Calculated properties

compound, space group, theory, result
La8Si5As, I-4, r²SCAN, shear modulus 28.9 GPa; Young's modulus 73.5 GPa; Poisson ratio 0.27; density 5.43 g/cm³; hydrostatic bulk modulus 54.0 GPa; universal anisotropy index 0.09
barium calcium gold arsenide BaCaAu2As2, Pnnm, r2SCAN+rVV10, shear modulus 34 GPa; Young's modulus 86 GPa